formula & symmetry & system & theory & calculated energy gap at the surface [eV] \\
\hline
(1 0 2) Be1 Se4 Zn3 surface & #121 & Se-terminated, with Zn₃BeSe₂ beneath & r²SCAN & 2.47 \\
(1 3 1) Co3 O6 Y1 surface & #12 & terminated by 3 O, with YCo₃ beneath & r2SCAN+U & 2.06 \\